DFT results

SnAl₂Ru₃ [P4/mmm, No. 123]; DFT-r2SCAN; field gradient Vzz (Al) 0.12 ×10²¹ V/m²; field gradient's asymmetry (Al) 0.00; quadrupole coupling size (Al) 0.436 MHz; highest NQR line (Al) 0.131 MHz; field gradient Vzz (Sn) -1.97 ×10²¹ V/m²; field gradient's asymmetry (Sn) 0.00
Al₈Cr₄Gd [I4/mmm, No. 139]; DFT-r2SCAN; field gradient Vzz (Gd) 9.75 ×10²¹ V/m²; field gradient's asymmetry (Gd) 0.00; quadrupole coupling size (Gd) 299 MHz; highest NQR line (Gd) 150 MHz; field gradient Vzz (Cr) -3.13 ×10²¹ V/m²; field gradient's asymmetry (Cr) 0.33
In₂PbBr₄ [C2/m, No. 12]; r2SCAN+rVV10; field gradient Vzz (Pb) 9.36 ×10²¹ V/m²; field gradient's asymmetry (Pb) 0.07; field gradient Vzz (In) -1.91 ×10²¹ V/m²; field gradient's asymmetry (In) 0.16; quadrupole coupling size (In) 35.6 MHz; highest NQR line (In) 5.93 MHz
Pd₆NiFe₂ [Fmmm, No. 69]; DFT-r2SCAN; field gradient Vzz (Fe) -1.05 ×10²¹ V/m²; field gradient's asymmetry (Fe) 0.63; field gradient Vzz (Ni) 0.71 ×10²¹ V/m²; field gradient's asymmetry (Ni) 1; quadrupole coupling size (Ni) 2.77 MHz; highest NQR line (Ni) 1.60 MHz
Mo₆InTe₆ [C2/m, No. 12]; r2SCAN+rVV10; field gradient Vzz (In) -7.27 ×10²¹ V/m²; field gradient's asymmetry (In) 0.07; quadrupole coupling size (In) 136 MHz; highest NQR line (In) 22.6 MHz
Sc3Hf2Si4 [P41212]; DFT-r2SCAN; field gradient Vzz (Hf) 6.02 ×10²¹ V/m²; field gradient's asymmetry (Hf) 0.63; quadrupole coupling size (Hf) 490 MHz; highest NQR line (Hf) 101 MHz
Co₂HfSc₂ [C2/c, No. 15]; DFT-r2SCAN; field gradient Vzz (Sc) 2.29 ×10²¹ V/m²; field gradient's asymmetry (Sc) 0.92; quadrupole coupling size (Sc) 12.2 MHz; highest NQR line (Sc) 2.37 MHz; field gradient Vzz (Hf) -22.9 ×10²¹ V/m²; field gradient's asymmetry (Hf) 0.65
PtMn₄Nb [F-43m, No. 216]; DFT-r2SCAN; field gradient Vzz (Nb) -1.68 ×10²¹ V/m²; field gradient's asymmetry (Nb) 0.00; quadrupole coupling size (Nb) 13.0 MHz; highest NQR line (Nb) 2.16 MHz; field gradient Vzz (Mn) 2.16 ×10²¹ V/m²; field gradient's asymmetry (Mn) 0.77
ZnCuAgSiTe₄ [I-4, No. 82]; r2SCAN+rVV10; field gradient Vzz (Ag) -1.63 ×10²¹ V/m²; field gradient's asymmetry (Ag) 0.00; field gradient Vzz (Cu) -1.54 ×10²¹ V/m²; field gradient's asymmetry (Cu) 0.00; quadrupole coupling size (Cu) 8.18 MHz; highest NQR line (Cu) 4.09 MHz
Ni₂Ca₂Ge₂N [C2/m, No. 12]; DFT-r2SCAN; field gradient Vzz (N) -1.15 ×10²¹ V/m²; field gradient's asymmetry (N) 0.82; quadrupole coupling size (N) 0.570 MHz; highest NQR line (N) 0.545 MHz
Nb4AuInC2 [P-6m2]; DFT-r2SCAN; field gradient Vzz (In) -23.1 ×10²¹ V/m²; field gradient's asymmetry (In) 0.00; quadrupole coupling size (In) 430 MHz; highest NQR line (In) 71.7 MHz
AgCu₄La₅ [P4/mmm, No. 123]; DFT-r2SCAN; field gradient Vzz (Ag) -0.48 ×10²¹ V/m²; field gradient's asymmetry (Ag) 0.00
SnSbSe2Br [P21/m]; r2SCAN+rVV10; field gradient Vzz (Br) -21.2 ×10²¹ V/m²; field gradient's asymmetry (Br) 0.09; quadrupole coupling size (Br) 158 MHz; highest NQR line (Br) 79.3 MHz
EuSbO₂I [Cmcm, No. 63]; DFT-r2SCAN; field gradient Vzz (Eu) 5.95 ×10²¹ V/m²; field gradient's asymmetry (Eu) 0.45; quadrupole coupling size (Eu) 130 MHz; highest NQR line (Eu) 37.6 MHz; field gradient Vzz (Sb) -25.4 ×10²¹ V/m²; field gradient's asymmetry (Sb) 0.19
TlTaSi3O9 [P-6c2]; DFT-r2SCAN; field gradient Vzz (Si) 2.07 ×10²¹ V/m²; field gradient's asymmetry (Si) 0.11
orthorhombic bismuth ferrite; r2SCAN+U; field gradient Vzz (Bi) -14.1 ×10²¹ V/m²; field gradient's asymmetry (Bi) 0.10; quadrupole coupling size (Bi) 144 MHz; highest NQR line (Bi) 24.0 MHz; field gradient Vzz (Fe) 0.50 ×10²¹ V/m²; field gradient's asymmetry (Fe) 0.49